Simulation summary

Within r2SCAN meta-GGA, TiSe in Pnma is found to have a volume of the unit cell of 140.4 Å³ and a number of atoms in the cell of 8.

CsPdO6Br in P312 was studied in DFT (PBEsol), where its cell volume V (9 atoms) equals 146.5 Å³ and its volume per atom equals 16.28 Å³.